{"formula": "orthorhombic BeGeMo", "sg": "Cmcm", "xc": "r2SCAN", "ΔEf [eV/atom]": -0.19}
{"formula": "hexagonal BaSb", "sg": "P-6m2", "xc": "r2SCAN+rVV10", "total magnetic moment per atom [μ_B/atom]": 0.00}